formula & space group & functional & remark & result \\
\hline
rhombohedral TiBaO$_3$ & - & rigid-ion Morse (force field) & doubtful & cell volume (hexagonal axes, Z = 3) 192.3 Å³; volume per atom 12.82 Å³ \\
ordered Hf$_{0.75}$Zr$_{2.25}$O & R32, No. 155 & DFT (r2SCAN) & - & cell volume (hexagonal axes) 852.5 Å³; number of atoms in the cell 48 \\
CdSnAs$_2$ (cadmium tin arsenide) & R$\bar{3}$m, No. 166 & DFT (PBEsol) & - & volume of the conventional unit cell (hexagonal axes) 266.4 Å³; number of atoms in the cell 12; volume per atom 22.20 Å³ \\
Hf$_3$Si$_2$ (hafnium silicide) & P4/mbm, No. 127 & revPBE+D3 & - & volume of the conventional unit cell (Z = 2) 173.9 Å³ \\